## La3AuN (Pnma)
DFT-r2SCAN results
conventional cell volume (Z = 4): 514.0 Å³

## RhCo (P-6m2)
DFT (LDA) results
conventional cell volume: 23.84 Å³
number of formula units Z: 1

## cadmium(II) oxide (CdO) (Fm-3m)
CHGNet 0.3.0 (machine-learned potential) results
conventional cell volume (8 atoms): 109.2 Å³
volume per atom: 13.65 Å³

## NaLiGeF6 (P312)
r2SCAN+rVV10 results
conventional cell volume: 103.9 Å³
number of atoms in the cell: 9

## hübnerite (manganese(II) tungstate)
r2SCAN+U results
conventional cell volume: 139.2 Å³
number of atoms in the cell: 12

## Sr3YO (Pm-3m)
TM results
conventional cell volume (Z = 1): 158.0 Å³

## BiNiSe (F-43m)
r2SCAN+rVV10 results
conventional cell volume (12 atoms): 252.1 Å³
volume per atom: 21.01 Å³

## NiVO4 (Imma)
CHGNet 0.3.0 (machine-learned potential) results
conventional cell volume (24 atoms): 247.8 Å³

## MgBe4N3 (P-3m1)
DFT-r2SCAN results
conventional cell volume (16 atoms): 121.4 Å³
volume per atom: 7.590 Å³

## Bi2Hg4TaF12 (P1)
r2SCAN+rVV10 results
conventional cell volume (Z = 3): 1015 Å³

## CdZnS2 (P3m1)
Stillinger-Weber (force field) results
conventional cell volume (4 atoms): 88.62 Å³

## Co5Ir3P4 (P-4m2)
DFT-r2SCAN results
conventional cell volume: 148.6 Å³
number of atoms in the cell: 12
volume per atom: 12.38 Å³